PBEsol+D3 predicts that an ordered Cd0.6Hg0.4Te(100) slab (space group Imm2, no. 44) (9.2 Å film) has a surface electron affinity χ of 3.97 eV.